C17H13N3O (space group No. 2) | r2SCAN+rVV10 shifted to the HSE06 gap | long-wavelength refractive index: 1.82 | high-frequency dielectric constant: 3.32 | n(589 nm): 1.89 | birefringence in the long-wavelength limit: 0.286 | refractive-index anisotropy at 589 nm: 0.332 | constringence: 17
B2O5Th (space group No. 15) | r2SCAN shifted to the HSE06 gap | long-wavelength refractive index: 1.73 | high-frequency dielectric constant: 2.98 | n(589 nm): 1.74 | birefringence in the long-wavelength limit: 0.054 | refractive-index anisotropy at 589 nm: 0.055 | constringence: 61 [experimental value: B2O5Th (monoclinic, C2/m): refractive index 1.75 (at 589.3 nm, middle principal value, 298 K)]